Computed values

| Crystal | Space group | Functional | Volume of the unit cell (Z = 8) [Å³] |
|---|---|---|---|
| CsGeCl3 (cesium trichlorogermanate) | I-43m | r2SCAN+rVV10 | 1230 |